Calculated properties

[r2SCAN+rVV10 with HSE06 band edges] rhombohedral Sb2Te2Se (0001)/tetragonal CaZnF4 (112) heterostructure: valence band offset Ev(film) − Ev(substrate) = 5.05 eV, conduction band offset Ec(film) − Ec(substrate) = -2.57 eV
[r2SCAN+rVV10 with HSE06 band edges] hexagonal MgMoN2 (0001)/trigonal MgBe2N2 (0001) heterostructure: valence band offset Ev(film) − Ev(substrate) = 2.69 eV, conduction band offset Ec(film) − Ec(substrate) = -1.45 eV
[r2SCAN+rVV10 with HSE06 band edges] cubic LiF (100)/tetragonal Cu2CdSnTe4 (001) heterostructure: valence band offset Ev(film) − Ev(substrate) = -4.93 eV, conduction band offset Ec(film) − Ec(substrate) = 6.40 eV
[r2SCAN+rVV10 with HSE06 band edges] rhombohedral RbHoO2 (10-14)/TiO2 (101) [I4_1/amd] heterostructure (remark: 4f levels left out): valence band offset Ev(film) − Ev(substrate) = 1.57 eV, conduction band offset Ec(film) − Ec(substrate) = 3.04 eV
[r2SCAN+rVV10 with HSE06 band edges] cubic LiAlSi (110)/tetragonal CuGaS2 (110) heterostructure: valence band offset Ev(film) − Ev(substrate) = 0.86 eV, conduction band offset Ec(film) − Ec(substrate) = -0.86 eV
[r2SCAN+rVV10 with HSE06 band edges] F-43m NbRuSb(100) on Cmce Ba5Sb4(100): valence band offset Ev(film) − Ev(substrate) = -0.18 eV, conduction band offset Ec(film) − Ec(substrate) = 0.10 eV
[r2SCAN+rVV10 with HSE06 band edges] hexagonal MoTe2 (0001)/trigonal Te (10-10) heterostructure: valence band offset Ev(film) − Ev(substrate) = -0.46 eV, conduction band offset Ec(film) − Ec(substrate) = 0.34 eV
[r2SCAN+rVV10 with HSE06 band edges] P-62m CaP(10-10) on F-43m GaN(110): valence band offset Ev(film) − Ev(substrate) = 1.17 eV, conduction band offset Ec(film) − Ec(substrate) = -0.81 eV
[r2SCAN+rVV10 with HSE06 band edges] cubic NaF (100)/cubic BeS (100) heterostructure: valence band offset Ev(film) − Ev(substrate) = -4.86 eV, conduction band offset Ec(film) − Ec(substrate) = -0.0980 eV
[r2SCAN+rVV10 with HSE06 band edges] tetragonal BaTe2 (101)/cubic LiAlGe (110) heterostructure: valence band offset Ev(film) − Ev(substrate) = -0.124 eV, conduction band offset Ec(film) − Ec(substrate) = 0.630 eV
[r2SCAN+rVV10 with HSE06 band edges] InSe (0001) [P-6m2]/cubic SrZrO3 (100) heterostructure: valence band offset Ev(film) − Ev(substrate) = 0.35 eV, conduction band offset Ec(film) − Ec(substrate) = -3.40 eV
[r2SCAN+rVV10 with HSE06 band edges] cubic Ba2MgWO6 (100)/tetragonal Ba2ZrO4 (001) heterostructure: valence band offset Ev(film) − Ev(substrate) = -0.439 eV, conduction band offset Ec(film) − Ec(substrate) = -0.760 eV
[r2SCAN+rVV10 with HSE06 band edges] monoclinic As2Se3 (010)/rhombohedral Ba3W2O9 (01-12) heterostructure: valence band offset Ev(film) − Ev(substrate) = 1.36 eV, conduction band offset Ec(film) − Ec(substrate) = -1.60 eV
[r2SCAN+rVV10 with HSE06 band edges] cubic PbTe (100)/hexagonal MoS2 (0001) heterostructure: valence band offset Ev(film) − Ev(substrate) = 0.829 eV, conduction band offset Ec(film) − Ec(substrate) = -0.232 eV
[r2SCAN+rVV10 with HSE06 band edges] R-3 CaSnF6(11-20) on P42/nmc HfO2(001): valence band offset Ev(film) − Ev(substrate) = -2.58 eV, conduction band offset Ec(film) − Ec(substrate) = -0.915 eV
[r2SCAN+rVV10 with HSE06 band edges] cubic BP (111)A/SiC (111)B [F-43m] heterostructure, coincidence cell 3 (remark: not checked against measurements): valence band offset Ev(film) − Ev(substrate) = 1.58 eV, conduction band offset Ec(film) − Ec(substrate) = 1.30 eV
[r2SCAN+rVV10 with HSE06 band edges] rhombohedral MgPSe3 (0001)/hexagonal MoTe2 (0001) heterostructure: valence band offset Ev(film) − Ev(substrate) = -1.43 eV, conduction band offset Ec(film) − Ec(substrate) = 0.366 eV
[r2SCAN+rVV10 with HSE06 band edges] F-43m GaP(110) on F-43m AlAs(110): valence band offset Ev(film) − Ev(substrate) = 0.03 eV, conduction band offset Ec(film) − Ec(substrate) = 0.26 eV
[r2SCAN+rVV10 with HSE06 band edges] orthorhombic LaInO3 (100)/orthorhombic SiS2 (010) heterostructure: valence band offset Ev(film) − Ev(substrate) = 0.38 eV, conduction band offset Ec(film) − Ec(substrate) = 0.85 eV
[HSE06] cubic GaP (110)/tetragonal AlGaAs2 (112) [zincblende (110)] heterostructure, coincidence cell 2 (remark: not checked against measurements): valence band offset Ev(film) − Ev(substrate) = -0.33 eV, conduction band offset Ec(film) − Ec(substrate) = 0.12 eV
[r2SCAN+rVV10 with HSE06 band edges] trigonal Mg4Ta2O9 (0001)/hexagonal AlN (10-10) heterostructure: valence band offset Ev(film) − Ev(substrate) = -1.99 eV, conduction band offset Ec(film) − Ec(substrate) = -1.74 eV
[r2SCAN+rVV10 with HSE06 band edges] Pnma LaLuO3(001) on F-43m CdSe(110): valence band offset Ev(film) − Ev(substrate) = -0.97 eV, conduction band offset Ec(film) − Ec(substrate) = 4.19 eV
[r2SCAN+rVV10 with HSE06 band edges] Cmcm InPO4(011) on P63mc GaN(11-20): valence band offset Ev(film) − Ev(substrate) = -2.13 eV, conduction band offset Ec(film) − Ec(substrate) = -0.799 eV
[r2SCAN+rVV10 with HSE06 band edges] cubic GaSb (110)/tetragonal MgH2 (100) heterostructure: valence band offset Ev(film) − Ev(substrate) = 3.16 eV, conduction band offset Ec(film) − Ec(substrate) = -1.11 eV